Calculated properties

Compound & Space group & System & Theory & Remark & Result \\
\hline
tetragonal Y$_{2}$O$_{3}$ & P4$_{2}$/nmc & - & G0W0 from r2SCAN (with r2SCAN's spin-orbit coupling added) & - & calculated lowest direct G₀W₀ quasiparticle gap including SOC 5.12 eV; smallest vertical gap minus band gap by single-shot GW including spin-orbit effects 0.00 eV \\
monoclinic Cs$_{2}$Cu$_{2}$PuO$_{6}$ & C2/m & - & r2SCAN+U & - & density of states at the Fermi level 0.045 per eV per atom \\
tetragonal NbRu$_{3}$ & I4/mmm & - & r²SCAN & - & free-carrier plasma frequency 7.12 eV; r.m.s. Fermi speed 5.59 ×10⁵ m/s; interconnect figure of merit ρλ 5.73 ×10⁻¹⁶ Ω m²; minimum unscreened plasma frequency 7.03 eV; largest intraband plasma frequency 7.28 eV; ρ × λ (best axis) 5.53 ×10⁻¹⁶ Ω m² \\
Gd7YO12 & I212121 & - & r²SCAN & - & √⟨u²⟩ per Cartesian component for Gd at 0 K 0.030 Å; √⟨u²⟩ per Cartesian component for Y at 0 K 0.034 Å; √⟨u²⟩ per Cartesian component for O at 0 K 0.056 Å \\
W3CrO12 & Cm & at 10 GPa & HSE06 & - & calculated min. direct gap 2.216 eV \\
(10$\bar{1}$0)-oriented hexagonal Pt$_{3}$Pd surface & P6$_{3}$/mmc & film thickness 9.4 Å & r2SCAN+D3(BJ)-ATM & - & E$_{surf}$ 1.56 J/m^2 \\
tetragonal SrIn$_{2}$Ga & P4/nmm & - & r²SCAN & - & number of electrons in occupied 4p states per Ga atom 2.5; gallium 4p band centre (filled states only, Fermi level at zero) -2.90 eV \\
EuNiGe3 & I4mm & neutral Ni vacancy, 25-atom cell & optPBE-vdW & - & D(E) averaged from about 0.4 eV below to about 0.4 eV above E$_{F}$ 1.139 states/eV per atom; spin polarization near the Fermi level 71.68 %; total spin magnetic moment of the cell 33.71 Bohr magnetons; highest spin moment of any atom 6.498 Bohr magnetons \\
rhombohedral MgPd$_{3}$Al$_{3}$ & R$\bar{3}$m & - & r²SCAN & - & elastic modulus c$_{11}$ 198 GPa; elastic modulus c$_{12}$ 85.4 GPa; elastic modulus c$_{13}$ 84.4 GPa; elastic modulus c$_{33}$ 246 GPa; elastic modulus c$_{44}$ 41.1 GPa; elastic modulus c$_{14}$ 18.0 GPa \\
orthorhombic Bi$_{2}$InS$_{4}$ & Pbam & - & r2SCAN+rVV10 & - & first-neighbor distance r(In–S) 2.64 Å; first-neighbor distance r(Bi–S) 2.70 Å \\
cubic Mo$_{2}$Fe$_{21}$C$_{6}$ & Fm$\bar{3}$m & - & r²SCAN & - & shear elastic modulus 108 GPa; Young's modulus E 282 GPa \\
tetragonal CaMg$_{2}$Ag$_{2}$ & I4/mmm & +2% biaxial strain parallel to (100) & N12 & - & mean atomic volume 23.1 Å3/atom \\
monoclinic BaGe$_{2}$F$_{6}$ & C2/c & negative charge carriers (e⁻) & r2SCAN+SOC & - & thermoelectric power at 300 K and a carrier density of 1e+18 cm⁻³ -715 μV/K; thermoelectric power at 300 K and a carrier density of 1e+19 cm⁻³ -517 μV/K; thermoelectric power at 300 K and a carrier density of 1e+20 cm⁻³ -319 μV/K; thermoelectric power at 300 K and a carrier density of 1e+21 cm⁻³ -127 μV/K \\
Ba3SrNb2O9 & P-3m1 & - & r²SCAN & - & mean Bader charge on barium atoms 1.60 e; mean Bader charge on strontium atoms 1.59 e; mean Bader charge on niobium atoms 2.82 e; mean Bader charge on oxygen atoms -1.34 e \\
monoclinic TiCoNi$_{4}$Al$_{4}$ & Cm & - & GGA-PBEsol & - & formation energy per atom -0.63 eV/atom \\
cubic SrAu$_{5}$ & F$\bar{4}$3m & - & r²SCAN & - & Re ε$_{r}$ at 633 nm wavelength -7.2; Im(ε) at 633 nm 18 \\
orthorhombic SrGd$_{2}$O$_{4}$ & Pnma & - & r²SCAN & - & conduction-band density-of-states effective mass 1.1 mₑ; effective conduction band density of states (300 K) 2.8e+19 per cm³; separation between the lowest conduction band and the next one of the same spin 0.26 eV; hole effective mass 5.5 mₑ; m$_{h}$* (DOS) 6.7 mₑ; VB effective density of states at 300 K 4.3e+20 per cm³ \\
I41/amd ScVO4(100) on R-3m NaYS2(0001) & - & - & r2SCAN+rVV10 & - & work of interfacial separation 0.34 J/m^2; shortest distance across the interface 2.37 Å; potential step due to the interface dipole 1.47 eV \\
rhombohedral HgHfF$_{6}$ & R$\bar{3}$ & - & r²SCAN & - & energy separation between the two highest valence bands 0.00 eV \\
orthorhombic Sr$_{2}$Pt$_{2}$In & Immm & - & r²SCAN & - & DOS at the Fermi level (SOC included) 0.49 per eV per atom \\
ZrHg2 & I4/mmm & - & r²SCAN & - & mean atomic volume 21.4 Å3/atom \\
TlPbBr3 & R3c & - & r2SCAN+rVV10 shifted to the HSE06 gap & - & real part of the refractive index at 589 nm with the electric field perpendicular to c 2.31; refractive index along the c axis at 589 nm 2.24 \\
triclinic C$_{12}$H$_{13}$NO$_{4}$S & P$\bar{1}$ & - & r2SCAN+rVV10 & - & hole mass m$_{h}$ at 2 degrees from [110] 2.4 mₑ; hole mass m$_{h}$ at 21 degrees from [1$\bar{1}$0] 9.3 mₑ \\
Ba2RhZn & P63/mmc & - & r2SCAN+rVV10 & - & E$_{exf}$ 33.9 meV/Å^2; per-atom exfoliation energy 144 meV per atom; interlayer binding energy for an energetically more favourable stacking 34.5 meV/Å^2; Fermi-level DOS of the isolated layer 0.96 per eV per atom; work function of the layer 2.82 eV \\
HfNbC & R3m & on the lattice of TiNbC & HSE06 & - & D(E) averaged from about 0.2 eV below to about 0.2 eV above E$_{F}$ 0.493 states/eV per atom; ⟨v$_{F}$⟩ 5.055 10⁵ m/s \\
monoclinic HoICl$_{2}$ & C2/m & - & HSE06 & 4f levels left out & calculated bandgap energy 4.46 eV \\
amorphous lanthanum titanium niobium germanium oxide (La$_{0.47}$Ti$_{0.2}$Nb$_{0.17}$Ge$_{0.16}$O$_{1.85}$) & - & - & r2SCAN+rVV10 & a learned potential made the glass & dens. 5.226 g cm⁻³; elastic modulus 79.0 GPa; average cation coordination number 6.06; bond length (mean) 2.243 Å; per-atom formation energy -3.24 eV/atom \\
3R-WS$_{2}$ & - & point defect Re$_{\mathrm{W}}$, at the allowed chemical potentials that minimize its formation energy & r2SCAN+rVV10 with HSE06 band edges & - & defect formation enthalpy with the Fermi energy at midgap 0.84 eV \\
Ti3MnNi2Al3 & P-62m & - & r²SCAN & - & shear elastic modulus 58.3 GPa; Young's modulus E 154 GPa; Poisson ratio (ν) 0.32; crystallographic density D$_{x}$ 5.24 g cm⁻³; bulk modulus 142 GPa; universal elastic anisotropy (A$_{U}$) 0.07 \\
orthorhombic Bi$_{2}$GeO$_{5}$ & Cmc2$_{1}$ & point defect N$_{\mathrm{O}}$, 4a (0, 0.42, 0.77) & r2SCAN with HSE06 band edges & - & ZPL of the conduction-band-to-defect transition (initial charge state 0) 2.46 eV; lattice reorganization energy λ (e⁻ capture, initial q = 0) 0.66 eV; mean phonon energy E$_{ph}$ for capture of an electron by the 0 charge state 62 meV; Huang–Rhys factor (lower bound) for electron capture in the 0 charge state 10.7; classical electron capture barrier for charge state 0 1.22 eV; PL peak position for radiative electron capture by the 0 charge state 1.80 eV \\
ScInSb2B3N3Te6 & P3 & - & rev-vdW-DF2 & - & crystallographic density D$_{x}$ 5.27 g cm⁻³; energy relative to the most stable decomposition products 31 meV per atom \\
tetragonal YTiAl & P4/nmm & - & r2SCAN+SOC & - & calculated bandgap energy 0.00 eV \\